First-principles data

| Crystal | Symmetry | System | Theory | Result |
|---|---|---|---|---|
| Ag2AsPS4 | P1 | - | r2SCAN+rVV10 | vib. free energy (50 K) 36 meV per atom; vib. free energy (100 K) 31 meV per atom; vib. free energy (200 K) 9 meV per atom; vib. free energy (298 K) -22 meV per atom; vib. free energy (600 K) -158 meV per atom; vib. free energy (1000 K) -398 meV per atom |
| Sr3MgPdO6 | R-3c | - | DFT (r2SCAN) | strontium electric field gradient (Vzz) 4.35 ×10²¹ V/m²; η of the EFG at Sr 0.43; Sr quadrupolar coupling constant CQ (absolute value) 32.0 MHz; highest NQR transition frequency for Sr 5.26 MHz; magnesium electric field gradient (Vzz) -1.25 ×10²¹ V/m²; η of the EFG at Mg 0.00 |
| C18H4Cl4As4S4 | P-1 | uniaxial strain ε = -3% along [001] | r2SCAN+D3(BJ) | theoretical direct band gap 0.901 eV |
| Zr2CrPt | P4/mmm | - | DFT (r2SCAN) | volume per atom 18 Å3/atom |